Computed values

2 nm of TiN with Σ5(210) boundaries lined with Cl was studied in DFT (PBE), where its dissolution energy of Cu equals 1.88 eV.